* CsAu3Te2 [P-3m1, trigonal]: PET-OMat-S (machine-learned potential) C44 4.00 GPa, isotropic Poisson ratio (VRH) 0.337, longitudinal wave velocity of the polycrystalline aggregate 1.102 km/s, transverse wave speed cT in a polycrystalline solid 0.547 km/s, θD from elastic constants 53.46 K
* beta-brass (ZnCu) [Pm-3m]: PBE C44 83.28 GPa, free-carrier plasma energy averaged over all directions 9.616 eV, bulk resistivity × MFP, directional mean 7.221 10⁻¹⁶ Ω m², isotropic Poisson ratio (VRH) 0.367; vs experiment: C44 = 82.4 GPa (bcc, single crystal, ordered), Poisson's ratio = 0.356 (298 K, adiabatic, Hill average of single-crystal elastic constants, ultrasonic)
* NbMo3N4 [P-6m2]: MACE-MPA-0 (machine-learned potential) C44 177.4 GPa, isotropic Poisson ratio (VRH) 0.288, longitudinal wave velocity of the polycrystalline aggregate 8.592 km/s, transverse wave speed cT in a polycrystalline solid 4.690 km/s, θD from elastic constants 717.0 K
* InScN2 [P3m1, trigonal]: PET-OMAD-S (machine-learned potential) C44 43.89 GPa, isotropic Poisson ratio (VRH) 0.349, longitudinal wave velocity of the polycrystalline aggregate 6.185 km/s, transverse wave speed cT in a polycrystalline solid 2.979 km/s, θD from elastic constants 406.4 K
* Hf2ZrC2N [P-3m1, trigonal]: SevenNet-l3i5 (machine-learned potential) C44 144.5 GPa, isotropic Poisson ratio (VRH) 0.252, longitudinal wave velocity of the polycrystalline aggregate 6.263 km/s, transverse wave speed cT in a polycrystalline solid 3.606 km/s, θD from elastic constants 513.0 K
* Ti3W3Al2C4 [P-3m1, trigonal]: SevenNet-0 (machine-learned potential) C44 29.31 GPa, isotropic Poisson ratio (VRH) 0.388
* AuIn2 [Fm-3m]: PBE C44 19.18 GPa, isotropic Poisson ratio (VRH) 0.347, longitudinal wave velocity of the polycrystalline aggregate 2.844 km/s, transverse wave speed cT in a polycrystalline solid 1.377 km/s, θD from elastic constants 157.6 K; vs experiment: Debye temperature = 187 K
* B2AlP2As [P3m1, trigonal]: MACE-MPA-0 (machine-learned potential) (remark: doubtful: it relaxed to a cell whose proportions differ from the given one's by over 8%) C44 25.05 GPa, isotropic Poisson ratio (VRH) 0.349, empirically estimated Vickers hardness 4.642 GPa, longitudinal wave velocity of the polycrystalline aggregate 6.130 km/s, transverse wave speed cT in a polycrystalline solid 2.953 km/s, θD from elastic constants 404.7 K
* ScInGaN3 [P3m1, trigonal]: PET-OMat-S+D3(BJ) (machine-learned potential) C44 89.96 GPa, isotropic Poisson ratio (VRH) 0.287, longitudinal wave velocity of the polycrystalline aggregate 6.907 km/s, transverse wave speed cT in a polycrystalline solid 3.772 km/s, θD from elastic constants 560.4 K
* chalcopyrite AgInS2 [I-42d, tetragonal]: PET-OMAD-S (machine-learned potential) C44 22.41 GPa, isotropic Poisson ratio (VRH) 0.383, longitudinal wave velocity of the polycrystalline aggregate 4.036 km/s, transverse wave speed cT in a polycrystalline solid 1.758 km/s, θD from elastic constants 205.2 K; vs experiment: Debye temperature = 201 K (chalcopyrite)
* TaNbRu2 [P4/mmm, tetragonal]: MACE-MPA-0 (machine-learned potential) C44 42.49 GPa, isotropic Poisson ratio (VRH) 0.354, longitudinal wave velocity of the polycrystalline aggregate 4.873 km/s, transverse wave speed cT in a polycrystalline solid 2.317 km/s, θD from elastic constants 306.4 K
* hcp Re [P63/mmc]: PET-OMAD-S (machine-learned potential) C44 132.6 GPa, isotropic Poisson ratio (VRH) 0.325, longitudinal wave velocity of the polycrystalline aggregate 4.881 km/s, transverse wave speed cT in a polycrystalline solid 2.485 km/s, θD from elastic constants 339.5 K; vs experiment: C44 = 161 GPa (hexagonal, single crystal, 298 K), Poisson's ratio = 0.296 (hcp), longitudinal speed of sound = 5.3 km/s, transverse speed of sound = 2.89 km/s (ultrasonic), Debye temperature = 430 K (low-temperature value)